DFT results

HSE06 hybrid DFT run on ordered Mg0.4Cd0.4Hg0.2Se0.2Te0.8 [Cm] finished: average distance from Cd to its 4 nearest neighbors = 2.814 Å, average distance from Mg to its 4 nearest neighbors = 2.767 Å